Simulation summary

Formula	Symmetry	System	Functional	Remark	Result
Y4RhSeS2	P2/m	-	r²SCAN	-	elastic stiffness constant C11 121 GPa; elastic stiffness constant C12 51.1 GPa; elastic stiffness constant C13 57.2 GPa; elastic stiffness constant C22 140 GPa; elastic stiffness constant C23 56.5 GPa; elastic stiffness constant C33 122 GPa
orthorhombic lanthanum tantalate	-	Ta(i) defect, Δμ at the growth limit of lowest defect ΔHf	r2SCAN with HSE06 band edges	further charges may be stable; The perfect crystal gains by a distortion that a defect or a carrier set off in another calculation, so it is probably unstable at 0 K, and these numbers are for the undistorted form	ΔEf(q = +5) with the Fermi energy at the VBM -17.14 eV
Pm-3m YMg(110) on P63mc AlN(11-20)	-	-	r2SCAN+rVV10	-	smallest cross-interface atomic separation 2.29 Å; interfacial dipole energy 0.26 eV
cubic Rb2Ge2O3	No. 199	-	r²SCAN	-	E above hull 54 meV/atom; crystal binding energy relative to isolated atoms 4.11 eV atom⁻¹; density ρ 4.25 g cm⁻³